DFT results

orthorhombic calcium bromide
functional: r2SCAN+rVV10 shifted to the HSE06 gap
a-axis refractive index at 589 nm: 1.78
refractive index n_b at 589 nm: 1.79
index of refraction along c at a wavelength of 589 nm: 1.81

Sn4Ge2Si3C3 (space group P1)
functional: MACE-MPA-0 (machine-learned potential)
longitudinal sound velocity v_l (polycrystalline): 4.817 km/s
S-wave velocity of the polycrystalline material: 2.366 km/s
Debye temperature Θ_D from the average sound velocity: 293.6 K

trigonal AuBiGe (space group P3m1)
functional: DFT-r2SCAN
mean density of states in a window of roughly ±0.2 eV centred on E_F: 0.432 states/eV per atom
mean magnitude of the group velocity on the Fermi surface: 10.36 10⁵ m/s

Ca2CoPt3Si4 (space group P-4m2), neutral Co-on-Pt antisite (5-fold site), 30-atom cell, from the pure elements
functional: MACE-MPA-0 (machine-learned potential)
E_f: 0.9 eV

tetragonal CdMg4S5 (space group I-4m2)
functional: DFT-r2SCAN
band gap pressure coefficient: 66.1 meV/GPa
theoretical derivative of the band gap with respect to ln V: -3.96 eV
theoretical rate of change of the minimum vertical gap with the natural logarithm of volume: -3.96 eV
bulk modulus: 59.9 GPa

monoclinic CuNa5O4 (space group C2/m)
functional: r2SCAN+D3(BJ)
softest optical mode frequency at q = 0 (negative if unstable): 125.7 cm^-1

monoclinic CdCl6KTi (space group C2/c)
functional: r2SCAN+U+rVV10
Θ_CW: -0.81 K

monoclinic Au6Ga2Sb (space group C2/m)
functional: DFT-r2SCAN
n(Sb 5s) per atom summed over filled states: 1.8
mean energy of the filled antimony 5s states measured from the Fermi level: -9.28 eV
n(Sb 5p) per atom summed over filled states: 3.4
mean energy of the filled antimony 5p states measured from the Fermi level: -3.52 eV

tetragonal Co2Si2Zr (space group I4/mmm)
functional: DFT-PBEsol
mean density of states in a window of roughly ±0.4 eV centred on E_F: 0.565 states/eV per atom

tetragonal O4SnTi (space group I41md), Ti 2p core level, reference: titanium, in space group 194
functional: DFT-r2SCAN
binding energy relative to the valence band maximum: 456.01 eV
shift in binding energy: 2.21 eV
initial-state CLS: 0.47 eV
core-hole screening contribution to the binding energy shift: 1.74 eV

monoclinic C6H6NBr (space group P21/m)
functional: r2SCAN+rVV10 shifted to the HSE06 gap
direct-transition absorption onset at α = 1 × 10⁴ cm⁻¹: 4.82 eV
theoretical excess of the optical onset over the energy gap: 0.04 eV
direct-transition absorption onset at α = 10 × 10⁴ cm⁻¹: 4.90 eV
α_dir(589 nm): 0.00 per μm
photovoltaic efficiency limit of a 0.5 μm film from direct optical transitions: 0.0 %

CuPt-ordered AsIn2P, holes
functional: r2SCAN + SOC
remark: The undoped crystal's own electrons and holes change the coefficient by 10 μV/K or more up to 10¹⁸ per cm³ at 600 K and up to 10¹⁹ at 900 K, and the second set's often at heavier doping and lower temperature too. Those values, of which some even have their sign reversed, hang on the gap, and on giving electrons and holes the same relaxation time. r2SCAN usually makes a gap too narrow. HSE06 gives these bands a gap of 0.74 eV
peak τ-scaled power factor σS²/τ at 300 K: 8.8 ×10¹⁰ W/(m K² s)
peak τ-scaled power factor σS²/τ at 600 K: 29 ×10¹⁰ W/(m K² s)
peak τ-scaled power factor σS²/τ at 900 K: 53 ×10¹⁰ W/(m K² s)

monoclinic Br2CuFeI2 (space group C2)
functional: PBEsol+SOC
maximum spin magnetic moment on a single atom: 3.504 μB
maximum on-site orbital magnetic moment (absolute value): 0.107 μB

tetragonal LaOSbZn (space group P4/nmm)
functional: r2SCAN + SOC
remark: The undoped crystal's own electrons and holes change the coefficient by 10 μV/K or more up to 10¹⁹ per cm³ at 300 K, up to 10²⁰ at 600 K and up to 10²⁰ at 900 K, and the second set's often at heavier doping and lower temperature too. Those values, of which some even have their sign reversed, hang on the gap, and on giving electrons and holes the same relaxation time. r2SCAN can close a real gap. HSE06 gives these bands a gap of 0.36 eV
intrinsic thermopower at 300 K: -52 μV K⁻¹
intrinsic thermopower at 600 K: -47 μV K⁻¹
intrinsic thermopower at 900 K: -33 μV K⁻¹

tetragonal TaTe4(100)/cubic NaCl(110) interface
functional: r2SCAN+rVV10
remark: this method failed a lab check: work of separation
interfacial work of separation: 0.215 J/m²

bilayer with MoS2 on top of MoxW1−xSe2 (x = 0.25)
functional: r2SCAN+rVV10 with HSE06 band edges
remark: this method failed a lab check: barrier for holes
valence band offset (Mo0.25W0.75Se2 relative to MoS2): 0.870 eV

a-WHfB (atomic ratio W:Hf:B = 52:8:40)
functional: DFT-r2SCAN
remark: a learned potential made the glass; this method failed its lab check
total thermal conductivity at 600 K: 8.53 W m-1 K-1

Cs2S2O8 (space group P21/c)
functional: r2SCAN shifted to the HSE06 gap
refractive index n_b at 589 nm: 1.54
refractive index (589 nm, 55° from c): 1.54
n(589 nm) at 20° from the a axis: 1.63

In5Ni (space group P4/mmm), on the lattice of Mg5Ni
functional: DFT-r2SCAN
mean NN distance: 2.894 angstrom
mean distance between the In site and its first-shell neighbors: 3.062 angstrom

monoclinic C15H11FO (space group Cc)
functional: r2SCAN+rVV10 shifted to the HSE06 gap
long-wavelength index of refraction: 1.90
ε_∞: 3.61
refractive index at 589 nm: 2.02
static electronic birefringence: 0.525
double refraction for 589 nm light: 0.677
Abbe no.: 8.7

trigonal F9K3Mg2V (space group P-3m1)
functional: r2SCAN+U
mean local plus induced spin moment per V atom: 3 μB

tetragonal In5IrYb (space group P4/mmm)
functional: DFT-r2SCAN
plasma frequency ω_p: 4.3 eV
rms Fermi velocity: 0.65 ×10⁶ m/s
total DOS at the Fermi level (both spins): 0.38 per eV per atom
λ_ep: 0.25
electron-phonon coupling parameter for transport: 0.25
λ_tr-weighted median phonon energy: 9.8 meV

Ba3SiS5 (space group P-43m)
functional: TASK
absorption edge at α = 10 μm⁻¹: 4.841 eV
589 nm reflectivity: 10.79 %
refractive index at 589 nm: 1.979
k (589 nm): 0.000
refractive index at 193 nm: 2.673
k (193 nm): 0.471

molybdenite (molybdenum disulfide) (space group P63/mmc), Nb-C pair (Nb_{Mo}–C_{S})
functional: DFT-HSE06
trap level E_t − E_v (-/2-): 1.18 eV
trap depth E_c − E_t (-/2-): 0.25 eV

hexagonal Bi3La5 (space group P63/mcm)
functional: DFT-r2SCAN
remark: the magnetic order is undecided
maximum atomic magnetic moment μ_max: 0.31 μB
μ_0M_s: 0.07 T
absolute spin polarisation at the Fermi level: 19 %
energy of the lowest non-ferromagnetic order relative to the ferromagnetic state: 1 meV per magnetic atom

MnP-type platinum silicide, neutral Pt vacancy, Pt-rich
functional: DFT-r2SCAN
E_f: 1.8 eV

triclinic P2PtSi3 (space group P1), P vacancy, site 1a at 0.94 0.56 0.6, in the growth that favours it most
functional: r2SCAN with HSE06 band edges
E_form at the VBM (q = +1): 2.23 eV
E_form at the VBM (q = 0): 2.55 eV
E_form at the VBM (q = -1): 3.11 eV

tetragonal BaNi2P2 (space group I4/mmm)
functional: DFT-r2SCAN
ρ_calc: 5.73 g/cm^3
atomization energy per atom: 4.51 eV atom⁻¹
DOS at the Fermi level: 0.664 per eV per atom

orthorhombic Co3Mn2Ni2Pt (space group Pmm2)
functional: DFT-PBEsol
V/N: 11 Å3/atom

tetragonal BeS2Zn (space group I-42d)
functional: DFT-r2SCAN
stiffness coefficient c11: 135 GPa
stiffness coefficient c12: 65.7 GPa
stiffness coefficient c13: 65.1 GPa
stiffness coefficient c33: 127 GPa
stiffness coefficient c44: 65.6 GPa
stiffness coefficient c66: 66.2 GPa

Y4ZrSi3 (space group P-31m)
functional: DFT-r2SCAN
remark: metallic, and in good metals electrons carry most of the heat
Pugh's ratio B/G: 1.44
v_l: 5.77 km/s
shear wave velocity: 3.46 km/s
average acoustic velocity: 3.83 km/s
Debye characteristic temperature: 398 K
glass limit of κ_lat: 0.86 W m-1 K-1

NiAs-type beryllium telluride
functional: DFT-r2SCAN
V/N: 19 Å3/atom